crystal & symmetry & method & result \\
\hline
Bi3Se4 & R-3m & r2SCAN+rVV10 & directionally averaged linear thermal expansion coefficient αL at 100 K 16.8 ×10⁻⁶ K⁻¹; directionally averaged linear thermal expansion coefficient αL at 200 K 18.5 ×10⁻⁶ K⁻¹; directionally averaged linear thermal expansion coefficient αL at 300 K 18.8 ×10⁻⁶ K⁻¹ \\
AgAlO2 & I-42d & r2SCAN shifted to the HSE06 gap & refractive index in the long-wavelength limit 1.89; optical dielectric constant 3.56; refractive index at a wavelength of 589 nm 1.94; birefringence in the long-wavelength limit 0.012; birefringence at 589 nm 0.016; direct-transition absorption onset at α = 1 × 10⁴ cm⁻¹ 2.77 eV \\